Calculated properties

crystal, symmetry, system, functional, static dielectric constant κ
bixbyite indium sesquioxide, No. 206, +2.4% (001) biaxial strain, DFT-r2SCAN, 11.2